Calculated properties

Within MACE-MPA-0 (machine-learned potential), Pb$_4$SnSe$_2$STe$_2$ (No. 38) is found to have a cell volume V of 1257 Å³ and a number of formula units Z of 4.
Within DFT (PBEsol), YGaF6 (Fm-3m) is found to have a unit cell volume (Z = 4) of 532.6 Å³.
Within DFT (r2SCAN), Ba$_2$CoTeO$_6$ (No. 164) is found to have a unit cell volume of 416.7 Å³ and a number of atoms in the cell of 30.
Zr3Fe3SnSi5 (Immm) was studied in DFT (PBE), where its volume of the conventional unit cell (48 atoms) equals 721.9 Å³.
Within rigid-ion Morse (force field), Li2O (Pnma) is found to have a unit cell volume of 93.20 Å³ and a number of formula units Z of 4.
wolframite-type ScNbO$_4$ (No. 13) was studied in DFT (r2SCAN), where its unit cell volume (12 atoms) equals 139.7 Å³.
La$_2$Yb$_2$Te$_5$ (No. 62) was studied in r2SCAN+rVV10, where its volume of the conventional unit cell equals 1167 Å³ and its number of atoms in the cell equals 36.
L12 VCo$_3$ was studied in DFT (r2SCAN), where its volume of the unit cell equals 42.04 Å³ and its number of atoms in the cell equals 4.
Within DFT (PBE), LuCoO$_3$ perovskite is found to have a unit cell volume of 204.2 Å³ and a number of formula units Z of 4.
B2 TiNi (No. 221) was studied in DFT (PBEsol), where its volume of the unit cell equals 26.20 Å³ and its number of formula units Z equals 1.
Within DFT (r2SCAN), SrPd$_2$Pb$_2$ (No. 139) is found to have a volume of the conventional unit cell of 259.2 Å³, a number of atoms in the cell of 10 and a volume per atom of 25.92 Å³.
Within SevenNet-l3i5 (machine-learned potential), Cd2HgS2Te (I-4m2) is found to have a unit cell volume (12 atoms) of 355.2 Å³.